Simulation summary

optB86b-vdW run on CuSn2 (space group I4/mcm) finished: D(E) averaged from about 0.4 eV below to about 0.4 eV above EF = 0.406 states/eV per atom
r²SCAN+rVV10 run on La2SeSn (space group Cmcm) finished: real relative permittivity (n² − k²) at 633 nm = 1.5, imaginary part of the dielectric constant at a wavelength of 633 nm = 9.7
r²SCAN+rVV10 run on SbF3 (space group Pnma) finished: B/G ratio = 1.69, longitudinal sound velocity vL = 2.86 km s⁻¹, sound velocity vT (shear mode) = 1.64 km s⁻¹, Debye-averaged speed of sound = 1.83 km s⁻¹, TD = 219 K, amorphous limit of the lattice thermal conductivity = 0.56 W m⁻¹ K⁻¹
r²SCAN run on MgTi2S4 (space group C2/m) finished: logarithmic derivative of the magnetic moment with respect to volume = 0.32, bulk modulus = 72.8 GPa
r²SCAN run on AuCuN2Ti4 (space group P-6m2) finished: elastic constant C11 = 317 GPa, elastic constant C12 = 113 GPa, elastic constant C13 = 109 GPa, elastic constant C33 = 310 GPa
r²SCAN run on Zr4ZnC2Bi (space group P-6m2) finished: formation energy from the elements = -0.70 eV atom⁻¹
r²SCAN run on CoLaMnP2 (space group I-4m2) finished: TN = 246 K, mean-field ordering temperature = 367 K, Curie–Weiss temperature = -781 K, magnon bandwidth = 354 meV, spin-wave velocity vsw (maximum) = 54 km s⁻¹
r²SCAN run on AuGeSr (space group P63/mmc) finished: real relative permittivity (n² − k²) at 633 nm = -6.3, imaginary part of the dielectric constant at a wavelength of 633 nm = 14